First-principles data

r²SCAN predicts that Na2ClF in P4/nmm has an electron effective mass m_n* (density of states) of 0.47 m0, a conduction band effective density of states N_c at 300 K of 8.1e+18 cm⁻³, a CB1–CB2 separation of 2.07 eV, a valence-band hole effective mass of 5.0 m0, a m*_DOS,h of 12 m0 and an effective DOS N_v (T = 300 K) of 1e+21 cm⁻³. r²SCAN gives lithium tellurate in P4_122 an electron effective mass m_n* (density of states) of 0.63 m0, a conduction band effective density of states N_c at 300 K of 1.3e+19 cm⁻³, a CB1–CB2 separation of 0.96 eV, a valence-band hole effective mass of 8.3 m0, a m*_DOS,h of 10 m0 and an effective DOS N_v (T = 300 K) of 8.4e+20 cm⁻³. r²SCAN gives HgZn(SCN)4 in I-4 an electron effective mass m_n* (density of states) of 2.4 m0, a conduction band effective density of states N_c at 300 K of 9.1e+19 cm⁻³, a CB1–CB2 separation of 1.70 eV, a valence-band hole effective mass of 6.5 m0, a m*_DOS,h of 9.4 m0 and an effective DOS N_v (T = 300 K) of 7.2e+20 cm⁻³. r2SCAN+rVV10 predicts that Tl3La2USe6 in C2/m has an electron effective mass m_n* (density of states) of 2.7 m0, a conduction band effective density of states N_c at 300 K of 1.1e+20 cm⁻³, an energy offset of the next same-spin conduction band of 0.03 eV, a valence-band hole effective mass of 18 m0, a m*_DOS,h of 10 m0 and an effective DOS N_v (T = 300 K) of 8.5e+20 cm⁻³. r2SCAN+rVV10 gives RbCeSe4 in P4/nbm an electron effective mass m_n* (density of states) of 2.9 m0, a conduction band effective density of states N_c at 300 K of 1.3e+20 cm⁻³, an energy offset of the next same-spin conduction band of 0.00 eV, an absolute energy difference between the majority- and minority-spin conduction band edges of 0.12 eV, a valence-band hole effective mass of 5.3 m0 and a m*_DOS,h of 4.9 m0. r²SCAN predicts that potassium pentafluoroantimonate in Cmcm has an electron effective mass m_n* (density of states) of 1.9 m0, a conduction band effective density of states N_c at 300 K of 6.7e+19 cm⁻³, a CB1–CB2 separation of 0.22 eV, a valence-band hole effective mass of 9.5 m0, a m*_DOS,h of 12 m0 and an effective DOS N_v (T = 300 K) of 9.8e+20 cm⁻³. r²SCAN gives BiCd(BF4)F6 in P2_1/c an electron effective mass m_n* (density of states) of 0.94 m0, a conduction band effective density of states N_c at 300 K of 2.3e+19 cm⁻³, a CB1–CB2 separation of 0.55 eV, a valence-band hole effective mass of 29 m0, a m*_DOS,h of 17 m0 and an effective DOS N_v (T = 300 K) of 1.8e+21 cm⁻³. r²SCAN predicts that Ca3AlAs3 in Pnma has an electron effective mass m_n* (density of states) of 0.54 m0, a conduction band effective density of states N_c at 300 K of 1e+19 cm⁻³, a CB1–CB2 separation of 0.09 eV, a valence-band hole effective mass of 0.67 m0, a m*_DOS,h of 0.90 m0 and an effective DOS N_v (T = 300 K) of 2.2e+19 cm⁻³. r²SCAN predicts that KCu4MgV3O13 in P2_1/m has an electron effective mass m_n* (density of states) of 13 m0, a conduction band effective density of states N_c at 300 K of 1.2e+21 cm⁻³, an energy offset of the next same-spin conduction band of 0.00 eV, a valence-band hole effective mass of 17 m0, a m*_DOS,h of 9.0 m0 and an effective DOS N_v (T = 300 K) of 6.8e+20 cm⁻³. r²SCAN predicts that MgInRhO4 in P4_122 has an electron effective mass m_n* (density of states) of 1.5 m0, a conduction band effective density of states N_c at 300 K of 4.8e+19 cm⁻³, a CB1–CB2 separation of 0.00 eV, a valence-band hole effective mass of 3.1 m0, a m*_DOS,h of 3.0 m0 and an effective DOS N_v (T = 300 K) of 1.3e+20 cm⁻³. r2SCAN+U predicts that CrSbO4 in P21/c has an electron effective mass m_n* (density of states) of 0.54 m0, a conduction band effective density of states N_c at 300 K of 9.9e+18 cm⁻³, an energy offset of the next same-spin conduction band of 0.69 eV, a valence-band hole effective mass of 8.0 m0, a m*_DOS,h of 16 m0 and an effective DOS N_v (T = 300 K) of 1.6e+21 cm⁻³. r2SCAN+rVV10 predicts that K5SnAs3 in P2_1/c has an electron effective mass m_n* (density of states) of 0.20 m0, a conduction band effective density of states N_c at 300 K of 2.2e+18 cm⁻³, a CB1–CB2 separation of 0.54 eV, a valence-band hole effective mass of 3.3 m0, a m*_DOS,h of 3.6 m0 and an effective DOS N_v (T = 300 K) of 1.7e+20 cm⁻³. r2SCAN+U gives LiCoFeO4 in Imma an electron effective mass m_n* (density of states) of 2.5 m0, a conduction band effective density of states N_c at 300 K of 9.8e+19 cm⁻³, an energy offset of the next same-spin conduction band of 0.00 eV, a valence-band hole effective mass of 3.2 m0, a m*_DOS,h of 6.9 m0 and an effective DOS N_v (T = 300 K) of 4.5e+20 cm⁻³. r²SCAN predicts that Li4PuO5 in I4/m has an electron effective mass m_n* (density of states) of 9.9 m0, a conduction band effective density of states N_c at 300 K of 7.8e+20 cm⁻³, an energy offset of the next same-spin conduction band of 0.13 eV, a valence-band hole effective mass of 29 m0, a m*_DOS,h of 18 m0 and an effective DOS N_v (T = 300 K) of 1.9e+21 cm⁻³. r2SCAN+rVV10 gives C10H10N2O2 in P2_1/c an electron effective mass m_n* (density of states) of 11 m0, a conduction band effective density of states N_c at 300 K of 9.3e+20 cm⁻³, a CB1–CB2 separation of 0.00 eV, a valence-band hole effective mass of 32 m0, a m*_DOS,h of 22 m0 and an effective DOS N_v (T = 300 K) of 2.6e+21 cm⁻³. r2SCAN+rVV10 gives C8H21NO3Se in P-1 an electron effective mass m_n* (density of states) of 10 m0, a conduction band effective density of states N_c at 300 K of 8.3e+20 cm⁻³, a CB1–CB2 separation of 0.15 eV, a m*_DOS,h of 20 m0, an effective DOS N_v (T = 300 K) of 2.2e+21 cm⁻³ and a splitting of the top two valence bands of 0.00 eV. r2SCAN+rVV10 gives C14H21NO4 in P-1 an electron effective mass m_n* (density of states) of 12 m0, a conduction band effective density of states N_c at 300 K of 9.9e+20 cm⁻³, a CB1–CB2 separation of 0.00 eV, a valence-band hole effective mass of 13 m0, a m*_DOS,h of 10 m0 and an effective DOS N_v (T = 300 K) of 8.2e+20 cm⁻³. r2SCAN+U predicts that Li2MnO2F in P-1 has an electron effective mass m_n* (density of states) of 6.2 m0, a conduction band effective density of states N_c at 300 K of 3.8e+20 cm⁻³, an energy offset of the next same-spin conduction band of 0.04 eV, a valence-band hole effective mass of 4.8 m0, a m*_DOS,h of 6.7 m0 and an effective DOS N_v (T = 300 K) of 4.4e+20 cm⁻³. r2SCAN+rVV10 predicts that Ba4As2BrCl in P2/m has an electron effective mass m_n* (density of states) of 1.1 m0, a conduction band effective density of states N_c at 300 K of 2.7e+19 cm⁻³, a CB1–CB2 separation of 0.00 eV, a valence-band hole effective mass of 3.4 m0, a m*_DOS,h of 7.3 m0 and an effective DOS N_v (T = 300 K) of 4.9e+20 cm⁻³. r²SCAN gives NH4FrF2 in Pnma an electron effective mass m_n* (density of states) of 0.45 m0, a conduction band effective density of states N_c at 300 K of 7.5e+18 cm⁻³, a CB1–CB2 separation of 0.87 eV, a valence-band hole effective mass of 5.8 m0, a m*_DOS,h of 9.0 m0 and an effective DOS N_v (T = 300 K) of 6.7e+20 cm⁻³. r²SCAN predicts that La4Au3O4Cl in Amm2 has an electron effective mass m_n* (density of states) of 2.2 m0, a conduction band effective density of states N_c at 300 K of 8.4e+19 cm⁻³, a CB1–CB2 separation of 0.04 eV, a valence-band hole effective mass of 1.5 m0, a m*_DOS,h of 3.2 m0 and an effective DOS N_v (T = 300 K) of 1.5e+20 cm⁻³. r2SCAN+rVV10 gives Cs2CuNbS4 in Fddd an electron effective mass m_n* (density of states) of 3.1 m0, a conduction band effective density of states N_c at 300 K of 1.4e+20 cm⁻³, a CB1–CB2 separation of 0.00 eV, a valence-band hole effective mass of 2.9 m0, a m*_DOS,h of 7.7 m0 and an effective DOS N_v (T = 300 K) of 5.4e+20 cm⁻³. r²SCAN gives thallous borohydride in F-43m an electron effective mass m_n* (density of states) of 3.2 m0, a conduction band effective density of states N_c at 300 K of 1.4e+20 cm⁻³, a CB1–CB2 separation of 1.19 eV, a valence-band hole effective mass of 1.2 m0, a m*_DOS,h of 3.2 m0 and an effective DOS N_v (T = 300 K) of 1.4e+20 cm⁻³. r2SCAN+rVV10 predicts that paraelectric antimony sulphoiodide in Pnma has an electron effective mass m_n* (density of states) of 1.3 m0, a conduction band effective density of states N_c at 300 K of 3.7e+19 cm⁻³, a CB1–CB2 separation of 0.00 eV, a valence-band hole effective mass of 0.99 m0, a m*_DOS,h of 4.8 m0 and an effective DOS N_v (T = 300 K) of 2.6e+20 cm⁻³.